First-principles data

Hf2MnCu in Fm-3m | r2SCAN meta-GGA | wavelength of the reflectance dip 440 nm | reflectance at the dip 43 %
Ta4Nb4W in I4/mmm | r2SCAN meta-GGA | wavelength of the reflectance dip 570 nm | reflectance at the dip 48 %
ScMgPtGa in F-43m | r2SCAN meta-GGA | wavelength of the reflectance dip 450 nm | reflectance at the dip 35 %
NaCaNi in P-3m1 | r2SCAN meta-GGA | wavelength of the reflectance dip 410 nm | reflectance at the dip 42 %
V in Fddd | r2SCAN meta-GGA | wavelength of the reflectance dip 420 nm | reflectance at the dip 57 %
TaPd8 in I4/mmm | r2SCAN meta-GGA | wavelength of the reflectance dip 520 nm | reflectance at the dip 58 %
Y2NiAl6Si4 in R-3m | r2SCAN meta-GGA | wavelength of the reflectance dip 510 nm | reflectance at the dip 45 %
La2Zn5Ge3 in Ibam | r2SCAN meta-GGA | wavelength of the reflectance dip 480 nm | reflectance at the dip 54 %
Ti3Pd2Pt3 in Immm | r2SCAN meta-GGA | wavelength of the reflectance dip 600 nm | reflectance at the dip 50 %
Sc3AuC in P-6 | r2SCAN meta-GGA | wavelength of the reflectance dip 400 nm | reflectance at the dip 33 %
BaAgInSn2 in I4mm | r2SCAN meta-GGA | wavelength of the reflectance dip 480 nm | reflectance at the dip 52 %
Ru5InSi4 in P4/mmm | r2SCAN meta-GGA | wavelength of the reflectance dip 720 nm | reflectance at the dip 40 %
Sc4Rh2Ga in R-3m | r2SCAN meta-GGA | wavelength of the reflectance dip 420 nm | reflectance at the dip 38 %
PaPtCu in P63/mmc | r2SCAN meta-GGA | wavelength of the reflectance dip 530 nm | reflectance at the dip 48 %
ScHf3Ir2 in Pmc21 | r2SCAN meta-GGA | wavelength of the reflectance dip 450 nm | reflectance at the dip 42 %
Mo2CoNi in Pmmm | r2SCAN meta-GGA | wavelength of the reflectance dip 490 nm | reflectance at the dip 61 %
SrIn in Pmma | r2SCAN meta-GGA | wavelength of the reflectance dip 600 nm | reflectance at the dip 53 %
Ca2AuSn in Fm-3m | r2SCAN meta-GGA | wavelength of the reflectance dip 550 nm | reflectance at the dip 52 %
MgRuRhSb in F-43m | r2SCAN meta-GGA | wavelength of the reflectance dip 460 nm | reflectance at the dip 40 %
Sc2TiN3 in I4/mmm | r2SCAN meta-GGA | wavelength of the reflectance dip 660 nm | reflectance at the dip 10 %
Yb2BeSi3 in Fmmm | r2SCAN meta-GGA | wavelength of the reflectance dip 700 nm | reflectance at the dip 40 %
Y2Cu4ZnSi3 in P-4m2 | r2SCAN meta-GGA | wavelength of the reflectance dip 520 nm | reflectance at the dip 40 %
BaIr2GeP in I4mm | r2SCAN meta-GGA | wavelength of the reflectance dip 470 nm | reflectance at the dip 34 %
Fe4Co3 in R3m | r2SCAN meta-GGA | wavelength of the reflectance dip 420 nm | reflectance at the dip 50 %